DFT results

A (0 0 1)-oriented surface of Zr8Bi in I4/mmm (film thickness 6.3 Å) was studied in hybrid DFT (HSE06) (remark: doubtful: it includes the strain energy of another functional's geometry), where its surface energy equals 1.48 J m⁻². BaAg2 (011)/NiPS3 (001) was studied in r²SCAN+rVV10 (remark: this method failed a lab check: work of separation), where its W_sep equals 0.845 J m⁻². Within DFT (r2SCAN), the 155Gd Mössbauer resonance in GdNi2P2 in I4/mmm is found to have a Gd Mössbauer isomer shift with respect to a source in SmPd3 of 0.60 mm/s, a quadrupole coupling eQV_zz at the Gd site of -1.28 mm/s, a principal component of the electric field gradient at the gadolinium site of -2.91 ×10²¹ V/m² and a quadrupole asymmetry parameter for gadolinium of 0.01. Fe2CoAl in Immm was studied in DFT (r2SCAN), where its bulk elastic modulus equals 158 GPa.